First-principles data

zirconium diselenide (space group P-3m1) / LDA / volume of the conventional unit cell 71.15 Å³ / number of atoms in the cell 3
Ni$_{2}$Pd$_{2}$Ca$_{3}$SrAs$_{8}$ (space group Cm) / MACE-MPA-0 (machine-learned potential) / volume of the conventional unit cell (32 atoms) 653.9 Å³ / volume per atom 20.44 Å³
AgCa$_{2}$Sr (space group P4mm) / PET-OMat-S (machine-learned potential) / cell volume (4 atoms) 145.6 Å³
ThCu$_{2}$Ba$_{2}$S$_{5}$ (space group C2/m) / r²SCAN+rVV10 / conventional cell volume 471.4 Å³ / number of atoms in the cell 20
VNbTi$_{2}$O$_{8}$ (space group P2/m) / r²SCAN / unit cell volume 129.8 Å³ / number of atoms in the cell 12
Ir4CoAl5 (space group P4/mmm) / SevenNet-0 (machine-learned potential) / cell volume (10 atoms) 133.0 Å³
AlHg$_{3}$La (space group I4mm) / SevenNet-l3i5 (machine-learned potential) / unit cell volume 250.9 Å³ / number of formula units Z 2
V$_{2}$CAl (space group R-3m) / optB86b-vdW / unit cell volume (hexagonal axes, Z = 3) 145.1 Å³
tantalum carbide (space group F-43m) / LDA / cell volume (8 atoms) 107.4 Å³ / volume per atom 13.42 Å³
La2YZnTe5 (space group Cmc21) / r²SCAN+rVV10 / unit cell volume (36 atoms) 1099 Å³ / volume per atom 30.52 Å³
Al$_{2}$FeMn$_{5}$ (space group P-4m2) / r²SCAN+rVV10 / cell volume 106.7 Å³ / number of formula units Z 1
Ru$_{2}$TbB$_{2}$ (space group I4/mmm) / PET-OMat-S (machine-learned potential) / cell volume V 148.7 Å³ / number of atoms in the cell 10 / volume per atom 14.87 Å³
lutetium polonide (space group P6$_{3}$/mmc) / PBEsol / unit cell volume (Z = 2) 116.8 Å³
Ru$_{3}$ZrB (space group Pm-3m) / r²SCAN+rVV10 / unit-cell volume (5 atoms) 68.99 Å³
Ta2SiB (space group P63/mmc) / PBEsol / unit cell volume 112.4 Å³ / number of formula units Z 2
RuTeSe (space group P2/m) / PBEsol / unit-cell volume 121.9 Å³ / number of formula units Z 2 / volume per atom 20.32 Å³
Na2PdF6 (space group P-3m1) / r²SCAN / unit-cell volume (Z = 1) 109.6 Å³
L12 PtPd$_{3}$ (space group Pm-3m) / r²SCAN / volume of the conventional unit cell (Z = 1) 60.08 Å³
SnSiO$_{4}$ (space group I-4m2) / rigid-ion Morse (force field) / cell volume V 133.0 Å³ / number of formula units Z 2 / volume per atom 11.08 Å³
1T-niobium diselenide (space group P-3m1) / GFN1-xTB (tight binding) / cell volume (3 atoms) 51.88 Å³
Hg$_{3}$BeS$_{4}$ (space group P-43m) / HSE06 / volume of the conventional unit cell (Z = 1) 180.0 Å³
Ta2O5 (space group Pbam) / PBEsol / unit cell volume (14 atoms) 243.8 Å³ / volume per atom 17.41 Å³
K2NiF4-type potassium tetrafluorocobaltate(II) (space group I4/mmm) / PBEsol / unit cell volume (Z = 2) 210.7 Å³
GeVO$_{4}$ (space group Cmmm) / r²SCAN+U / unit-cell volume 114.6 Å³ / number of atoms in the cell 12
beryllium (space group Pm-3n) / r²SCAN / unit cell volume 64.40 Å³ / number of atoms in the cell 8
V3C2H (space group R-3m) / PBEsol / unit cell volume (hexagonal axes, 18 atoms) 150.7 Å³ / volume per atom 8.370 Å³
ZnCuNiRh (space group F-43m) / MACE-MPA-0 (machine-learned potential) / unit cell volume (16 atoms) 204.3 Å³
CuGaGeP3 (space group C2) / r²SCAN+rVV10 / volume of the conventional unit cell 2919 Å³ / number of formula units Z 26 / volume per atom 18.71 Å³
potassium trifluoroargentate(II) (space group Pm-3m) / SevenNet-l3i5 (machine-learned potential) / unit cell volume 85.02 Å³ / number of formula units Z 1
WV$_{4}$ (space group R-3m) / r²SCAN / unit-cell volume (hexagonal axes) 207.4 Å³ / number of formula units Z 3
AgW$_{3}$ (space group R-3m) / PBEsol / cell volume (hexagonal axes, 12 atoms) 190.0 Å³
TlAs2O6 (space group P-31m) / r²SCAN / volume of the unit cell 229.0 Å³ / number of formula units Z 2